Simulation summary

| Compound | Space group | Case | Theory | Result |
|---|---|---|---|---|
| Se8S | P1 | temperature: 600, bands: hse06, carriers: holes, doping: 19 | AMSET without the carriers' screening of phonons (r2SCAN's bands fitted to HSE06's, with spin-orbit coupling) | AMSET hole drift mobility at T = 600 K 22 cm²/Vs; hole mobility μ_h at 600 K along the second-highest-mobility axis (AMSET) 18 cm²/Vs; relative contribution of polar optical phonons to hole scattering in the pure crystal at 600 K 34 %; intrinsic hole–polar-phonon scattering rate at 600 K 41.3 per ps; hole mobility at p = 10¹⁹ cm⁻³ and 600 K (AMSET) 17 cm²/Vs; AMSET electrical conductivity at 600 K for a hole concentration of 10¹⁹ cm⁻³ 28 S/cm |
| tetragonal BeCu2SnTe4 | I-4 | - | AMSET without the carriers' screening of phonons (r2SCAN's bands fitted to HSE06's, with spin-orbit coupling) | AMSET hole drift mobility at T = 600 K 168 cm²/Vs; thermoelectric power from AMSET for 10¹⁹ holes/cm³ at 600 K 343 μV K⁻¹; hole mobility μ_h at 600 K along the second-highest-mobility axis (AMSET) 161 cm²/Vs; intrinsic hole–polar-phonon scattering rate at 600 K 20.6 per ps; relative contribution of polar optical phonons to hole scattering in the pure crystal at 600 K 85 %; AMSET peak σS² along the most favorable axis divided by σS² along the least favorable axis at equal p-type doping and 600 K 1.0 |